DFT results

With r²SCAN, we obtain for ordered Hf0.5Zr0.5B2 in #47 a unit cell volume (6 atoms) of 60.48 Å³.
With r²SCAN, we obtain for CsGaO2 in #74 a unit cell volume of 1686 Å³, a number of atoms in the cell of 80 and a volume per atom of 21.07 Å³.
Calculations on Ca2Zn in #140 with PBEsol yield a unit cell volume of 356.6 Å³, a number of atoms in the cell of 12 and a volume per atom of 29.71 Å³.
With r²SCAN, we obtain for MgPt3O4 in C2/m a volume of the conventional unit cell (Z = 2) of 189.1 Å³ and a volume per atom of 11.82 Å³.
Calculations on NbN (niobium nitride) in #225 with r²SCAN yield a unit-cell volume (8 atoms) of 85.82 Å³ and a volume per atom of 10.73 Å³.
Calculations on CoNi2Cu in #123 with PBEsol yield a unit cell volume of 42.40 Å³, a number of atoms in the cell of 4 and a volume per atom of 10.60 Å³.
Calculations on LaPtCuZn2 in P4/nmm with PET-OMAD-S (machine-learned potential) (remark: doubtful: it relaxed to a cell whose proportions differ from the given one's by over 8%) yield a unit cell volume of 183.4 Å³ and a number of formula units Z of 2.
Calculations on HfMo3N4 in I4/mmm with HSE06 yield a unit-cell volume (16 atoms) of 164.6 Å³.
Calculations on IrPt2AgAl4 in Pmmm with MACE-MPA-0 (machine-learned potential) yield a unit-cell volume (8 atoms) of 117.4 Å³ and a volume per atom of 14.68 Å³.
With PBEsol, we obtain for Y5LiIn4 in P4/mmm a unit cell volume (10 atoms) of 251.1 Å³.
With r²SCAN+D4, we obtain for Ge2As4Te3 in #164 a unit cell volume (Z = 1) of 237.1 Å³.
With r²SCAN+U+rVV10, we obtain for CsFe2SnBr8 in P1 a conventional cell volume (12 atoms) of 397.9 Å³.
With r²SCAN+SOC, we obtain for In2Ga2PAs3 in #25 a unit cell volume of 198.6 Å³ and a number of formula units Z of 1.
With r²SCAN, we obtain for Y5AuTe4 in I4/m a unit cell volume of 580.4 Å³ and a number of atoms in the cell of 20.
Calculations on PbSiC3 in #160 with r²SCAN+rVV10 yield a volume of the conventional unit cell (hexagonal axes) of 375.1 Å³ and a number of formula units Z of 6.
Calculations on CaTaO2N (calcium tantalum oxynitride) in #26 with PBEsol yield a cell volume (20 atoms) of 242.4 Å³.
Calculations on CdZnNBr in R3m with revPBE+D3(BJ) yield a conventional cell volume (hexagonal axes, 12 atoms) of 195.8 Å³ and a volume per atom of 16.32 Å³.
Calculations on AlBP2 in #160 with PBEsol yield a unit cell volume (hexagonal axes) of 190.0 Å³ and a number of atoms in the cell of 12.
With PET-OMat-S (machine-learned potential), we obtain for AlGaS3 in R3c a unit cell volume (hexagonal axes) of 543.4 Å³ and a number of atoms in the cell of 30.
Calculations on La2O3 (lanthanum oxide) in #167 with PBEsol yield a volume of the conventional unit cell (hexagonal axes) of 515.9 Å³ and a number of formula units Z of 6.
Calculations on HfSn3O8 in #121 with r²SCAN yield a conventional cell volume (Z = 2) of 272.4 Å³.
With r²SCAN, we obtain for CsCe12O24 in #10 a unit cell volume (Z = 1) of 566.8 Å³ and a volume per atom of 15.32 Å³.
Calculations on Sr2HfSnO6 in #87 with r²SCAN yield a unit cell volume of 269.3 Å³ and a number of atoms in the cell of 20.
With LDA, we obtain for Sr2In6Ga in P-3m1 a unit cell volume (9 atoms) of 230.3 Å³ and a volume per atom of 25.58 Å³.